First-principles data

* Sc8RuZn2 (C2/m): r2SCAN (remark: metallic, and in good metals electrons carry most of the heat) ratio of bulk modulus to shear modulus 2.28, speed of sound (longitudinal) 5.23 km/s, sound velocity vT (shear mode) 2.75 km/s, Debye sound velocity vD 3.07 km/s, characteristic Debye temperature Θ 332 K, minimum phonon thermal conductivity 0.79 W/m-K
* trigonal CaAlGe₂ (P3̄m1): r2SCAN (remark: metallic, and in good metals electrons carry most of the heat) ratio of bulk modulus to shear modulus 1.47, speed of sound (longitudinal) 5.36 km/s, sound velocity vT (shear mode) 3.20 km/s, Debye sound velocity vD 3.54 km/s, characteristic Debye temperature Θ 376 K, minimum phonon thermal conductivity 0.83 W/m-K
* orthorhombic Cs₂CeS₃ (Cmcm): r2SCAN+rVV10 ratio of bulk modulus to shear modulus 3.54, speed of sound (longitudinal) 2.82 km/s, sound velocity vT (shear mode) 1.28 km/s, Debye sound velocity vD 1.44 km/s, characteristic Debye temperature Θ 129 K, minimum phonon thermal conductivity 0.27 W/m-K
* triclinic BiHP₄O₁₂ (P1̄): r2SCAN ratio of bulk modulus to shear modulus 1.25, speed of sound (longitudinal) 4.41 km/s, sound velocity vT (shear mode) 2.74 km/s, Debye sound velocity vD 3.02 km/s, characteristic Debye temperature Θ 385 K, minimum phonon thermal conductivity 1.0 W/m-K
* cubic Lu₂ZnO₄ (Fd3̄m): r2SCAN ratio of bulk modulus to shear modulus 2.00, speed of sound (longitudinal) 5.31 km/s, sound velocity vT (shear mode) 2.91 km/s, Debye sound velocity vD 3.24 km/s, characteristic Debye temperature Θ 406 K, minimum phonon thermal conductivity 1.1 W/m-K
* trigonal CsSb(PO₄)₂ (P3̄): r2SCAN ratio of bulk modulus to shear modulus 1.15, speed of sound (longitudinal) 4.27 km/s, sound velocity vT (shear mode) 2.71 km/s, Debye sound velocity vD 2.98 km/s, characteristic Debye temperature Θ 354 K, minimum phonon thermal conductivity 0.86 W/m-K
* Fe2RhPd3 (Cmmm): r2SCAN (remark: metallic, and in good metals electrons carry most of the heat) ratio of bulk modulus to shear modulus 2.68, speed of sound (longitudinal) 5.21 km/s, sound velocity vT (shear mode) 2.60 km/s, Debye sound velocity vD 2.92 km/s, characteristic Debye temperature Θ 360 K, minimum phonon thermal conductivity 0.99 W/m-K
* orthorhombic PdAuBi (Cmcm): r2SCAN (remark: metallic, and in good metals electrons carry most of the heat) ratio of bulk modulus to shear modulus 5.46, speed of sound (longitudinal) 2.99 km/s, sound velocity vT (shear mode) 1.15 km/s, Debye sound velocity vD 1.30 km/s, characteristic Debye temperature Θ 141 K, minimum phonon thermal conductivity 0.39 W/m-K
* monoclinic Ba₂BiPdO₆ (C2/m): r2SCAN ratio of bulk modulus to shear modulus 3.26, speed of sound (longitudinal) 4.41 km/s, sound velocity vT (shear mode) 2.06 km/s, Debye sound velocity vD 2.32 km/s, characteristic Debye temperature Θ 273 K, minimum phonon thermal conductivity 0.74 W/m-K
* orthorhombic Lu₅Re₂C₇ (Cmmm): r2SCAN (remark: metallic, and in good metals electrons carry most of the heat) ratio of bulk modulus to shear modulus 1.59, speed of sound (longitudinal) 5.25 km/s, sound velocity vT (shear mode) 3.07 km/s, Debye sound velocity vD 3.40 km/s, characteristic Debye temperature Θ 428 K, minimum phonon thermal conductivity 1.1 W/m-K
* tetragonal Ba₃YIn₄ (P4/mmm): r2SCAN (remark: metallic, and in good metals electrons carry most of the heat) ratio of bulk modulus to shear modulus 2.01, speed of sound (longitudinal) 3.01 km/s, sound velocity vT (shear mode) 1.65 km/s, Debye sound velocity vD 1.84 km/s, characteristic Debye temperature Θ 167 K, minimum phonon thermal conductivity 0.33 W/m-K
* Sc4Rh3Al (P4/mmm): r2SCAN (remark: metallic, and in good metals electrons carry most of the heat) ratio of bulk modulus to shear modulus 2.70, speed of sound (longitudinal) 5.53 km/s, sound velocity vT (shear mode) 2.75 km/s, Debye sound velocity vD 3.09 km/s, characteristic Debye temperature Θ 356 K, minimum phonon thermal conductivity 0.92 W/m-K
* cubic Ba₂GaRuO₆ (Fm3̄m): r2SCAN ratio of bulk modulus to shear modulus 1.82, speed of sound (longitudinal) 6.41 km/s, sound velocity vT (shear mode) 3.61 km/s, Debye sound velocity vD 4.01 km/s, characteristic Debye temperature Θ 512 K, minimum phonon thermal conductivity 1.4 W/m-K
* Cu2ZrSe3 (C2/m): r2SCAN ratio of bulk modulus to shear modulus 2.15, speed of sound (longitudinal) 3.76 km/s, sound velocity vT (shear mode) 2.02 km/s, Debye sound velocity vD 2.25 km/s, characteristic Debye temperature Θ 242 K, minimum phonon thermal conductivity 0.57 W/m-K
* rhombohedral LaPd₄In₃ (R3̄m): r2SCAN (remark: metallic, and in good metals electrons carry most of the heat) ratio of bulk modulus to shear modulus 3.55, speed of sound (longitudinal) 3.77 km/s, sound velocity vT (shear mode) 1.71 km/s, Debye sound velocity vD 1.93 km/s, characteristic Debye temperature Θ 211 K, minimum phonon thermal conductivity 0.54 W/m-K
* tetragonal V₂Ir₃Al (P4/mmm): r2SCAN (remark: metallic, and in good metals electrons carry most of the heat) ratio of bulk modulus to shear modulus 1.86, speed of sound (longitudinal) 5.61 km/s, sound velocity vT (shear mode) 3.14 km/s, Debye sound velocity vD 3.49 km/s, characteristic Debye temperature Θ 435 K, minimum phonon thermal conductivity 1.2 W/m-K
* triclinic CoMn₂RuN₄ (P1): r2SCAN (remark: metallic, and in good metals electrons carry most of the heat) ratio of bulk modulus to shear modulus 2.46, speed of sound (longitudinal) 5.35 km/s, sound velocity vT (shear mode) 2.75 km/s, Debye sound velocity vD 3.08 km/s, characteristic Debye temperature Θ 418 K, minimum phonon thermal conductivity 1.3 W/m-K
* hexagonal TiZnIn (P6₃/mmc): r2SCAN (remark: metallic, and in good metals electrons carry most of the heat) ratio of bulk modulus to shear modulus 1.62, speed of sound (longitudinal) 4.95 km/s, sound velocity vT (shear mode) 2.88 km/s, Debye sound velocity vD 3.20 km/s, characteristic Debye temperature Θ 365 K, minimum phonon thermal conductivity 0.88 W/m-K
* SrV2(P2O7)2 (P-1): r2SCAN+U ratio of bulk modulus to shear modulus 1.83, speed of sound (longitudinal) 6.04 km/s, sound velocity vT (shear mode) 3.40 km/s, Debye sound velocity vD 3.78 km/s, characteristic Debye temperature Θ 487 K, minimum phonon thermal conductivity 1.3 W/m-K
* tetragonal MgHf₂Ir₃ (P4/mmm): r2SCAN (remark: metallic, and in good metals electrons carry most of the heat) ratio of bulk modulus to shear modulus 2.22, speed of sound (longitudinal) 4.20 km/s, sound velocity vT (shear mode) 2.23 km/s, Debye sound velocity vD 2.49 km/s, characteristic Debye temperature Θ 290 K, minimum phonon thermal conductivity 0.74 W/m-K
* monoclinic LaAcO₂(O₂) (Cm): r2SCAN ratio of bulk modulus to shear modulus 2.42, speed of sound (longitudinal) 5.07 km/s, sound velocity vT (shear mode) 2.62 km/s, Debye sound velocity vD 2.93 km/s, characteristic Debye temperature Θ 343 K, minimum phonon thermal conductivity 0.89 W/m-K
* orthorhombic Sc₂MnSi (Amm2): r2SCAN (remark: metallic, and in good metals electrons carry most of the heat) ratio of bulk modulus to shear modulus 1.77, speed of sound (longitudinal) 5.90 km/s, sound velocity vT (shear mode) 3.35 km/s, Debye sound velocity vD 3.73 km/s, characteristic Debye temperature Θ 417 K, minimum phonon thermal conductivity 0.99 W/m-K
* rhombohedral BaPdCuIn (R3m): r2SCAN (remark: metallic, and in good metals electrons carry most of the heat) ratio of bulk modulus to shear modulus 2.63, speed of sound (longitudinal) 3.36 km/s, sound velocity vT (shear mode) 1.69 km/s, Debye sound velocity vD 1.89 km/s, characteristic Debye temperature Θ 191 K, minimum phonon thermal conductivity 0.43 W/m-K
* tetragonal RbLiZn₂O₃ (P4₂/mnm): r2SCAN ratio of bulk modulus to shear modulus 2.18, speed of sound (longitudinal) 5.17 km/s, sound velocity vT (shear mode) 2.76 km/s, Debye sound velocity vD 3.08 km/s, characteristic Debye temperature Θ 390 K, minimum phonon thermal conductivity 1.1 W/m-K
* orthorhombic YRhCu (Cmcm): r2SCAN (remark: metallic, and in good metals electrons carry most of the heat) ratio of bulk modulus to shear modulus 3.04, speed of sound (longitudinal) 4.66 km/s, sound velocity vT (shear mode) 2.23 km/s, Debye sound velocity vD 2.50 km/s, characteristic Debye temperature Θ 285 K, minimum phonon thermal conductivity 0.74 W/m-K
* rhombohedral Mg₂SnS (R3̄m): r2SCAN (remark: metallic, and in good metals electrons carry most of the heat) ratio of bulk modulus to shear modulus 1.56, speed of sound (longitudinal) 5.35 km/s, sound velocity vT (shear mode) 3.15 km/s, Debye sound velocity vD 3.49 km/s, characteristic Debye temperature Θ 376 K, minimum phonon thermal conductivity 0.85 W/m-K
* monoclinic (H₃O)₂ZrF₆ (C2/c): r2SCAN+rVV10 ratio of bulk modulus to shear modulus 1.98, speed of sound (longitudinal) 4.64 km/s, sound velocity vT (shear mode) 2.55 km/s, Debye sound velocity vD 2.84 km/s, characteristic Debye temperature Θ 407 K, minimum phonon thermal conductivity 1.3 W/m-K
* Zr2CuBi3 (P-4m2): r2SCAN (remark: metallic, and in good metals electrons carry most of the heat) ratio of bulk modulus to shear modulus 2.08, speed of sound (longitudinal) 3.71 km/s, sound velocity vT (shear mode) 2.01 km/s, Debye sound velocity vD 2.24 km/s, characteristic Debye temperature Θ 232 K, minimum phonon thermal conductivity 0.52 W/m-K
* CrTh2N3 (Immm): r2SCAN (remark: metallic, and in good metals electrons carry most of the heat) ratio of bulk modulus to shear modulus 1.72, speed of sound (longitudinal) 5.78 km/s, sound velocity vT (shear mode) 3.31 km/s, Debye sound velocity vD 3.67 km/s, characteristic Debye temperature Θ 447 K, minimum phonon thermal conductivity 1.2 W/m-K
* Ca4As3 (Pbam): r2SCAN+rVV10 ratio of bulk modulus to shear modulus 1.51, speed of sound (longitudinal) 4.92 km/s, sound velocity vT (shear mode) 2.92 km/s, Debye sound velocity vD 3.23 km/s, characteristic Debye temperature Θ 327 K, minimum phonon thermal conductivity 0.69 W/m-K
* monoclinic HfZrNiSi₂ (C2/m): r2SCAN (remark: metallic, and in good metals electrons carry most of the heat) ratio of bulk modulus to shear modulus 1.89, speed of sound (longitudinal) 5.97 km/s, sound velocity vT (shear mode) 3.32 km/s, Debye sound velocity vD 3.70 km/s, characteristic Debye temperature Θ 440 K, minimum phonon thermal conductivity 1.1 W/m-K
* rhombohedral LaCuGaAl (R3m): r2SCAN (remark: metallic, and in good metals electrons carry most of the heat) ratio of bulk modulus to shear modulus 1.59, speed of sound (longitudinal) 4.83 km/s, sound velocity vT (shear mode) 2.83 km/s, Debye sound velocity vD 3.13 km/s, characteristic Debye temperature Θ 337 K, minimum phonon thermal conductivity 0.76 W/m-K